compound; space group; case; method; remark; result; measured
monoclinic Ac2ScMoO6; P21/c; -; r2SCAN+U; -; "Sc-site Vzz 0.38 ×10²¹ V/m²; electric field gradient asymmetry η at the scandium nucleus 0.67; size of the Sc NMR quadrupolar coupling CQ 2.02 MHz; maximum scandium nuclear quadrupole resonance (NQR) frequency 0.411 MHz; Ac-site Vzz -24.5 ×10²¹ V/m²; electric field gradient asymmetry η at the actinium nucleus 0.32"; -
orthorhombic perovskite SrMoO3; Imma; +1.5% uniaxial strain along [001], other dimensions held; HSE12+SOC; -; computed bandgap 0.00 eV; -
rhombohedral InSb4Al2N7; R3m; -; LDA; doubtful: it includes the strain energy of another functional's geometry; formation energy -0.20 eV per atom; -
tetragonal Sr2SnGe2; P4/mbm; -; r2SCAN; -; "CIELAB lightness L* 78; a* value -4; CIE b* 2; C* value in CIELAB color space 4"; -
Au6Hg5; P63/mcm; -; r2SCAN; -; "calculated density 16.19 g/cm^3; formation energy with respect to competing phases 14 meV/atom; crystal binding energy relative to isolated atoms 2.06 eV per atom; N(EF) 0.23 per eV per atom"; density 16.875 g/cm³ (hexagonal, in equilibrium with Hg, X-ray density)
Ti5MnGa2; I4/mmm; -; r2SCAN; -; "PDOS(EF) of titanium 3d orbitals per eV per atom of Ti 0.59; PDOS(EF) of manganese 3d orbitals per eV per atom of Mn 0.54; PDOS(EF) of gallium 4s orbitals per eV per atom of Ga 0.007; PDOS(EF) of gallium 4p orbitals per eV per atom of Ga 0.12"; -
monoclinic Tl3Mn2Se4; C2/c; -; r2SCAN+rVV10; -; "Tl 6s electron count per atom (filled states) 1.9; band center ε_6s − EF of occupied Tl states -4.74 eV; Tl 6p electron count per atom (filled states) 1.0; Mn 3d electron count per atom (filled states) 5.3; band center ε_3d − EF of occupied Mn states -2.98 eV; Se 4p electron count per atom (filled states) 4.7"; -
Ba2GeO4; P21/c; -; r2SCAN; -; "linear pressure coefficient of Eg 97.9 meV/GPa; computed ∂Eg/∂(ln V) -6.66 eV; computed dE_g^dir/d ln V -6.99 eV; bulk modulus B 68.0 GPa"; -
hexagonal LuCuO2; P63/mmc; -; PBEsol; -; "lowest q = 0 optical phonon frequency ν_opt (minus sign if imaginary) 26.68 cm⁻¹; relative permittivity εr (electronic contribution, averaged over directions) 5.201; mean linear expansion coefficient α at room temperature 0.438 ppm/K; linear thermal expansion coefficient perpendicular to the c axis at room temperature 1.859 ppm/K; linear thermal expansion coefficient parallel to the c axis at room temperature -2.404 ppm/K; Grüneisen parameter at room temperature 0.072"; -
orthorhombic Ta2NbWB4; Amm2; -; r2SCAN; -; "absorptive part of the interband relative permittivity at 0.5 eV 47; absorptive part of the interband relative permittivity at 0.75 eV 33; absorptive part of the interband relative permittivity at 1 eV 28; absorptive part of the interband relative permittivity at 1.25 eV 27; absorptive part of the interband relative permittivity at 1.5 eV 28; absorptive part of the interband relative permittivity at 2 eV 21"; -
La2GeSi2; Cmcm; -; r2SCAN; -; "Bader volume averaged over La sites 24.1 Å^3; Bader volume averaged over Ge sites 27.6 Å^3; Bader volume averaged over Si sites 21.8 Å^3"; -
tetragonal La4PdPt; P4/mcc; -; r2SCAN; -; "shear modulus 11.6 GPa; elastic modulus (E) 32.4 GPa; negative ratio of transverse to axial strain 0.39; calculated density 8.05 g/cm^3; bulk modulus B 49.7 GPa; universal elastic anisotropy (AU) 0.48"; -
monoclinic Yb4Ni10Ga21; C2/m; -; r2SCAN; -; computed bandgap 0.00 eV; -
monoclinic Li4CoGeO6; C2; -; r2SCAN+U; -; average spin moment ms per Co site including the moments it induces 1 μB; -
monoclinic Sr2P2S6; P21/c; sulfur vacancy, site 4e at 0.36 0.5 0.26, in the growth that favours it most; r2SCAN with HSE06 band edges; further charges may be stable; formation energy (EF = Eg/2) 0.63 eV; -
monoclinic Ta2Nb3WC4; Pm; -; PBEsol; -; formation energy -0.55 eV per atom; -